When C4H5DyN2O7S [No. 14] is calculated with r2SCAN+rVV10, the N 2p PDOS per atom integrated over occupied states is 3.6, the centroid of the occupied N 2p PDOS (E$_{VBM}$ = 0) is -5.21 eV, the H 1s PDOS per atom integrated over occupied states is 0.5, the centroid of the occupied H 1s PDOS (E$_{VBM}$ = 0) is -7.41 eV, the S 3p PDOS per atom integrated over occupied states is 1.2 and the centroid of the occupied S 3p PDOS (E$_{VBM}$ = 0) is -7.01 eV.
When KMoO2F3 [Imma] is calculated with r2SCAN meta-GGA, the K 3p PDOS per atom integrated over occupied states is 6.0, the centroid of the occupied K 3p PDOS (E$_{VBM}$ = 0) is -10.86 eV, the Mo 4d PDOS per atom integrated over occupied states is 3.2, the centroid of the occupied Mo 4d PDOS (E$_{VBM}$ = 0) is -3.93 eV, the O 2p PDOS per atom integrated over occupied states is 4.6 and the centroid of the occupied O 2p PDOS (E$_{VBM}$ = 0) is -1.77 eV.
When Ti3Ir2Sn3 [P-62m] is calculated with r2SCAN meta-GGA, the Ti 3d PDOS per atom integrated over occupied states is 2.9, the titanium 3d band centre (filled states only, Fermi level at zero) is -2.21 eV, the Ir 5d PDOS per atom integrated over occupied states is 8.0, the iridium 5d band centre (filled states only, Fermi level at zero) is -3.23 eV, the Sn 5s PDOS per atom integrated over occupied states is 1.4 and the tin 5s band centre (filled states only, Fermi level at zero) is -8.15 eV.
When In$_{2}$TaTi$_{3}$ [P-3m1, no. 164] is calculated with r2SCAN meta-GGA, the Ti 3d PDOS per atom integrated over occupied states is 2.9, the titanium 3d band centre (filled states only, Fermi level at zero) is -1.27 eV, the Ta 5d PDOS per atom integrated over occupied states is 4.2, the tantalum 5d band centre (filled states only, Fermi level at zero) is -1.26 eV, the In 5s PDOS per atom integrated over occupied states is 1.1 and the indium 5s band centre (filled states only, Fermi level at zero) is -6.20 eV.
We ran r2SCAN meta-GGA on monoclinic BIT and found that its Bi 6s PDOS per atom integrated over occupied states is 1.8, its centroid of the occupied Bi 6s PDOS (E$_{VBM}$ = 0) is -8.11 eV, its Bi 6p PDOS per atom integrated over occupied states is 1.3, its centroid of the occupied Bi 6p PDOS (E$_{VBM}$ = 0) is -3.71 eV, its Ti 3d PDOS per atom integrated over occupied states is 2.0 and its centroid of the occupied Ti 3d PDOS (E$_{VBM}$ = 0) is -3.24 eV.
We ran r2SCAN meta-GGA on KGeH3 [P21/m] and found that its K 3p PDOS per atom integrated over occupied states is 6.0, its centroid of the occupied K 3p PDOS (E$_{VBM}$ = 0) is -13.81 eV, its Ge 4s PDOS per atom integrated over occupied states is 1.5, its centroid of the occupied Ge 4s PDOS (E$_{VBM}$ = 0) is -7.14 eV, its Ge 4p PDOS per atom integrated over occupied states is 2.8 and its centroid of the occupied Ge 4p PDOS (E$_{VBM}$ = 0) is -2.41 eV.
When ZrSc$_{3}$C$_{2}$Te$_{2}$ [P3m1, no. 156] is calculated with r2SCAN meta-GGA, the Te 5p PDOS per atom integrated over occupied states is 4.5 and the tellurium 5p band centre (filled states only, Fermi level at zero) is -3.62 eV.
We ran r2SCAN meta-GGA on PtNi$_{2}$Ge [Cmcm, no. 63] and found that its Ni 3d PDOS per atom integrated over occupied states is 8.9, its nickel 3d band centre (filled states only, Fermi level at zero) is -1.73 eV, its Pt 5d PDOS per atom integrated over occupied states is 9.1, its platinum 5d band centre (filled states only, Fermi level at zero) is -3.45 eV, its Ge 4s PDOS per atom integrated over occupied states is 1.4 and its germanium 4s band centre (filled states only, Fermi level at zero) is -10.28 eV.
We ran r2SCAN+U on Ni$_{2}$CdF$_{6}$ [P4$_{2}$/mnm, no. 136] and found that its Cd 4d PDOS per atom integrated over occupied states is 9.9, its centroid of the occupied Cd 4d PDOS (E$_{VBM}$ = 0) is -5.37 eV, its Ni 3d PDOS per atom integrated over occupied states is 8.1, its centroid of the occupied Ni 3d PDOS (E$_{VBM}$ = 0) is -1.57 eV, its F 2p PDOS per atom integrated over occupied states is 5.8 and its centroid of the occupied F 2p PDOS (E$_{VBM}$ = 0) is -2.90 eV.
We ran r2SCAN meta-GGA on Ti2Ru3As2 [R3m] and found that its As 4p PDOS per atom integrated over occupied states is 3.6 and its centroid of the occupied As 4p PDOS (E$_{VBM}$ = 0) is -4.98 eV.
We ran r2SCAN meta-GGA on InFeZr$_{2}$ [P4/mmm, no. 123] and found that its In 5p PDOS per atom integrated over occupied states is 2.4 and its indium 5p band centre (filled states only, Fermi level at zero) is -2.72 eV.
When LaTi2Ir2 [I4/mmm] is calculated with r2SCAN meta-GGA, the Ir 5d PDOS per atom integrated over occupied states is 8.0 and the iridium 5d band centre (filled states only, Fermi level at zero) is -3.22 eV.
We ran r2SCAN meta-GGA on ThSi [Pnma] and found that its Th 6d PDOS per atom integrated over occupied states is 2.9, its thorium 6d band centre (filled states only, Fermi level at zero) is -2.15 eV, its Th 5f PDOS per atom integrated over occupied states is 0.4, its thorium 5f band centre (filled states only, Fermi level at zero) is -1.67 eV, its Si 3p PDOS per atom integrated over occupied states is 2.7 and its silicon 3p band centre (filled states only, Fermi level at zero) is -2.83 eV.
We ran r2SCAN+rVV10 on HfCs$_{2}$Se$_{3}$ [Cmcm, no. 63] and found that its Cs 5p PDOS per atom integrated over occupied states is 6.0, its centroid of the occupied Cs 5p PDOS (E$_{VBM}$ = 0) is -8.24 eV, its Hf 5d PDOS per atom integrated over occupied states is 2.7, its Se 4p PDOS per atom integrated over occupied states is 4.9 and its centroid of the occupied Se 4p PDOS (E$_{VBM}$ = 0) is -1.67 eV.
When Ga$_{3}$Pt$_{4}$NiLa$_{2}$ [P-4m2, no. 115] is calculated with r2SCAN meta-GGA, the La 5d PDOS per atom integrated over occupied states is 2.1, the lanthanum 5d band centre (filled states only, Fermi level at zero) is -2.91 eV, the La 4f PDOS per atom integrated over occupied states is 0.2, the lanthanum 4f band centre (filled states only, Fermi level at zero) is -2.16 eV, the Ni 3d PDOS per atom integrated over occupied states is 8.9 and the nickel 3d band centre (filled states only, Fermi level at zero) is -1.24 eV.
We ran r2SCAN meta-GGA on ReCaN$_{2}$ [P4/mmm, no. 123] and found that its Re 5d PDOS per atom integrated over occupied states is 5.1, its rhenium 5d band centre (filled states only, Fermi level at zero) is -3.72 eV, its N 2p PDOS per atom integrated over occupied states is 4.2 and its nitrogen 2p band centre (filled states only, Fermi level at zero) is -4.12 eV.
When ordered Zr$_{1.5}$Ti$_{0.5}$As [Immm, no. 71] is calculated with r2SCAN meta-GGA, the As 4p PDOS per atom integrated over occupied states is 3.8 and the arsenic 4p band centre (filled states only, Fermi level at zero) is -4.24 eV.
We ran r2SCAN+U on SnPuK$_{2}$Br$_{8}$ [P2/m, no. 10] and found that its K 3p PDOS per atom integrated over occupied states is 6.0, its centroid of the occupied K 3p PDOS (E$_{VBM}$ = 0) is -13.12 eV, its Pu 6d PDOS per atom integrated over occupied states is 1.8, its Pu 5f PDOS per atom integrated over occupied states is 5.3, its centroid of the occupied Pu 5f PDOS (E$_{VBM}$ = 0) is -1.14 eV and its Sn 5s PDOS per atom integrated over occupied states is 1.6.
We ran r2SCAN+rVV10 on NaK$_{3}$Rb$_{2}$I$_{6}$ [C2/m, no. 12] and found that its Rb 4p PDOS per atom integrated over occupied states is 6.0, its centroid of the occupied Rb 4p PDOS (E$_{VBM}$ = 0) is -9.36 eV, its K 3p PDOS per atom integrated over occupied states is 6.0, its centroid of the occupied K 3p PDOS (E$_{VBM}$ = 0) is -12.34 eV, its I 5p PDOS per atom integrated over occupied states is 5.7 and its centroid of the occupied I 5p PDOS (E$_{VBM}$ = 0) is -0.61 eV.
When YAgCsCl$_{5}$ [C2/c, no. 15] is calculated with r2SCAN+rVV10, the Cs 5p PDOS per atom integrated over occupied states is 6.0, the centroid of the occupied Cs 5p PDOS (E$_{VBM}$ = 0) is -6.62 eV, the Ag 4d PDOS per atom integrated over occupied states is 9.9, the centroid of the occupied Ag 4d PDOS (E$_{VBM}$ = 0) is -1.49 eV, the Y 4d PDOS per atom integrated over occupied states is 1.6 and the Cl 3p PDOS per atom integrated over occupied states is 5.5.
When Hf2ZrInC [P4/mmm] is calculated with r2SCAN meta-GGA, the Hf 5d PDOS per atom integrated over occupied states is 3.0, the hafnium 5d band centre (filled states only, Fermi level at zero) is -2.73 eV, the Zr 4d PDOS per atom integrated over occupied states is 3.0, the zirconium 4d band centre (filled states only, Fermi level at zero) is -2.57 eV, the In 5s PDOS per atom integrated over occupied states is 1.1 and the indium 5s band centre (filled states only, Fermi level at zero) is -6.80 eV.
We ran r2SCAN+U on UCs$_{2}$OI$_{5}$ [I4mm, no. 107] and found that its O 2p PDOS per atom integrated over occupied states is 4.3, its centroid of the occupied O 2p PDOS (E$_{VBM}$ = 0) is -3.16 eV, its I 5p PDOS per atom integrated over occupied states is 5.4 and its centroid of the occupied I 5p PDOS (E$_{VBM}$ = 0) is -1.13 eV.
When CuGaAl2 [P4/mmm] is calculated with r2SCAN meta-GGA, the Cu 3d PDOS per atom integrated over occupied states is 9.7, the copper 3d band centre (filled states only, Fermi level at zero) is -4.10 eV, the Ga 4s PDOS per atom integrated over occupied states is 1.2, the gallium 4s band centre (filled states only, Fermi level at zero) is -5.46 eV, the Ga 4p PDOS per atom integrated over occupied states is 2.0 and the gallium 4p band centre (filled states only, Fermi level at zero) is -4.54 eV.
We ran r2SCAN meta-GGA on BiCu$_{4}$P$_{10}$ [R3m, no. 160] and found that its Cu 3d PDOS per atom integrated over occupied states is 9.7, its copper 3d band centre (filled states only, Fermi level at zero) is -3.58 eV, its Bi 6s PDOS per atom integrated over occupied states is 1.9, its bismuth 6s band centre (filled states only, Fermi level at zero) is -11.37 eV, its Bi 6p PDOS per atom integrated over occupied states is 2.9 and its bismuth 6p band centre (filled states only, Fermi level at zero) is -3.55 eV.
When SnRh$_{2}$BaGe [I4mm, no. 107] is calculated with r2SCAN meta-GGA, the Sn 5p PDOS per atom integrated over occupied states is 2.9, the tin 5p band centre (filled states only, Fermi level at zero) is -2.83 eV, the Ge 4s PDOS per atom integrated over occupied states is 1.5, the germanium 4s band centre (filled states only, Fermi level at zero) is -8.98 eV, the Ge 4p PDOS per atom integrated over occupied states is 2.9 and the germanium 4p band centre (filled states only, Fermi level at zero) is -3.27 eV.
We ran r2SCAN meta-GGA on Y6P3Se2S [C2/m] and found that its Y 4d PDOS per atom integrated over occupied states is 2.0, its P 3p PDOS per atom integrated over occupied states is 4.0, its phosphorus 3p band centre (filled states only, Fermi level at zero) is -3.40 eV, its Se 4p PDOS per atom integrated over occupied states is 4.7, its selenium 4p band centre (filled states only, Fermi level at zero) is -4.77 eV and its S 3p PDOS per atom integrated over occupied states is 4.8.
When ZnRaH$_{4}$ [Pnma, no. 62] is calculated with r2SCAN meta-GGA, the Zn 3d PDOS per atom integrated over occupied states is 10, the centroid of the occupied Zn 3d PDOS (E$_{VBM}$ = 0) is -5.15 eV, the H 1s PDOS per atom integrated over occupied states is 1.6 and the centroid of the occupied H 1s PDOS (E$_{VBM}$ = 0) is -1.71 eV.
We ran r2SCAN+rVV10 on MgPo$_{2}$ [Pa-3, no. 205] and found that its Po 6p PDOS per atom integrated over occupied states is 4.6 and its centroid of the occupied Po 6p PDOS (E$_{VBM}$ = 0) is -2.36 eV.
We ran r2SCAN+rVV10 on ScTlSe$_{2}$ [P6$_{3}$/mmc, no. 194] and found that its Tl 6s PDOS per atom integrated over occupied states is 1.9, its centroid of the occupied Tl 6s PDOS (E$_{VBM}$ = 0) is -5.33 eV, its Tl 6p PDOS per atom integrated over occupied states is 1.0, its Sc 3d PDOS per atom integrated over occupied states is 1.6, its Se 4p PDOS per atom integrated over occupied states is 4.7 and its centroid of the occupied Se 4p PDOS (E$_{VBM}$ = 0) is -2.97 eV.
We ran r2SCAN meta-GGA on Ag$_{6}$Y$_{5}$Ba [Cmmm, no. 65] and found that its Ba 5p PDOS per atom integrated over occupied states is 5.9, its barium 5p band centre (filled states only, Fermi level at zero) is -13.81 eV, its Y 4d PDOS per atom integrated over occupied states is 2.2, its yttrium 4d band centre (filled states only, Fermi level at zero) is -1.82 eV, its Ag 4d PDOS per atom integrated over occupied states is 9.8 and its silver 4d band centre (filled states only, Fermi level at zero) is -5.17 eV.
When AlNb$_{6}$Te [Pm-3, no. 200] is calculated with r2SCAN meta-GGA, the Te 5p PDOS per atom integrated over occupied states is 3.9 and the tellurium 5p band centre (filled states only, Fermi level at zero) is -5.43 eV.
We ran r2SCAN meta-GGA on Rh$_{2}$O$_{2}$F$_{3}$ [C2/c, no. 15] and found that its Rh 4d PDOS per atom integrated over occupied states is 7.0, its rhodium 4d band centre (filled states only, Fermi level at zero) is -3.25 eV, its O 2p PDOS per atom integrated over occupied states is 4.7, its oxygen 2p band centre (filled states only, Fermi level at zero) is -5.04 eV, its F 2p PDOS per atom integrated over occupied states is 5.5 and its fluorine 2p band centre (filled states only, Fermi level at zero) is -5.05 eV.